First-principles data

At the PET-OMAD-S (machine-learned potential) level, CuAu-ordered GaP0.5As0.5 shows a cell volume V of 85.48 Å³, a number of atoms in the cell of 4 and a volume per atom of 21.37 Å³. At the PET-OMAD-S (machine-learned potential) level, Ti3Rh [Cmcm] shows a cell volume V of 242.2 Å³, a number of atoms in the cell of 16 and a volume per atom of 15.14 Å³. At the HSE06 level, Mg2HfZrO6 [R3] shows a cell volume V (hexagonal axes) of 345.6 Å³ and a number of atoms in the cell of 30. According to PBEsol, Ag2CuAl5 [Cmmm] has a cell volume V (Z = 2) of 248.6 Å³. At the r²SCAN level, epsilon-titanium(II) oxide shows a cell volume V (6 atoms) of 61.56 Å³. At the MACE-MPA-0 (machine-learned potential) level, Cs2LiAgBr2Cl2 [Pmm2] shows a cell volume V of 274.6 Å³ and a number of formula units Z of 1. According to SevenNet-0 (machine-learned potential), CuO [F-43m] has a cell volume V (Z = 4) of 93.01 Å³. At the r²SCAN level, Mg2Al3CrS8 [R-3m] shows a cell volume V (hexagonal axes, 42 atoms) of 790.0 Å³ and a volume per atom of 18.81 Å³. At the MACE-MPA-0 (machine-learned potential) level, molybdenum(IV) oxide [Fm-3m] shows a cell volume V (Z = 4) of 128.6 Å³ and a volume per atom of 10.72 Å³. At the SevenNet-0+D3(BJ) (machine-learned potential) level, Sn3GeS2Se6 [P3m1] shows a cell volume V of 288.8 Å³ and a number of formula units Z of 1. At the r²SCAN level, CoAgAl2 [P4/mmm] shows a cell volume V (4 atoms) of 55.02 Å³ and a volume per atom of 13.76 Å³. At the PBEsol level, Cd5Ga3 [R-3m] shows a cell volume V (hexagonal axes, Z = 3) of 476.0 Å³. At the MACE-MPA-0 (machine-learned potential) level, Rb2Al3 [I4/mmm] shows a cell volume V of 640.5 Å³, a number of atoms in the cell of 20 and a volume per atom of 32.02 Å³. According to r²SCAN+D3(BJ)-ATM, LaSc2BiO6 [R3] has a cell volume V (hexagonal axes, Z = 3) of 402.6 Å³. According to PBEsol, CaMg5Sb4 [P-3m1] has a cell volume V of 268.4 Å³, a number of formula units Z of 1 and a volume per atom of 26.84 Å³. At the r²SCAN+rVV10 level, AuZn2AlPo4 [I-4] shows a cell volume V of 512.5 Å³ and a number of atoms in the cell of 16. At the PBE+D3(BJ) level, bismuth(III) oxyiodide [Pnma] shows a cell volume V (Z = 4) of 302.3 Å³. According to SCAN+rVV10, BaLaNO [R3m] has a cell volume V (hexagonal axes) of 236.2 Å³ and a number of atoms in the cell of 12. According to BEEF-vdW, ZnInGaSe4 [I-4] has a cell volume V (Z = 2) of 378.4 Å³. According to r²SCAN+D3(BJ), zirconium disulphide [Cmc21] has a cell volume V (Z = 4) of 276.2 Å³ and a volume per atom of 23.01 Å³. According to PBEsol, TaWO4 [Pmmm] has a cell volume V (12 atoms) of 136.3 Å³. At the r²SCAN+rVV10 level, Ba2AgCu [P21/m] shows a cell volume V (8 atoms) of 268.6 Å³. According to r²SCAN+rVV10, InBr2 [Pnna] has a cell volume V (24 atoms) of 829.0 Å³. According to PBE, Si2CO6 [C222] has a cell volume V (Z = 2) of 214.5 Å³. At the PET-OMat-S (machine-learned potential) level, Ga2N [I41/amd] shows a cell volume V of 158.5 Å³ and a number of atoms in the cell of 12. According to PBE, InGaSb2 [P3m1] has a cell volume V of 134.8 Å³ and a number of formula units Z of 1. At the PET-OMat-S (machine-learned potential) level, V2PdAuNi8 [P-4m2] shows a cell volume V (Z = 1) of 145.0 Å³ and a volume per atom of 12.08 Å³. According to PBE, Sc4In3N7 [R-3m] has a cell volume V (hexagonal axes, Z = 3) of 508.7 Å³. At the PET-MAD-S 1.6 (machine-learned potential) level, TiNb5W2C4 [Pm] shows a cell volume V (Z = 1) of 161.7 Å³ and a volume per atom of 13.48 Å³. According to r²SCAN, TaRuFeZn [Imm2] (remark: doubtful) has a cell volume V (Z = 2) of 110.6 Å³. According to r²SCAN, Li2AgNbO4 [Pmn21] has a cell volume V (Z = 2) of 205.0 Å³ and a volume per atom of 12.81 Å³. According to PBE, LaScAl2O6 [P4/mmm] has a cell volume V (10 atoms) of 104.5 Å³ and a volume per atom of 10.45 Å³.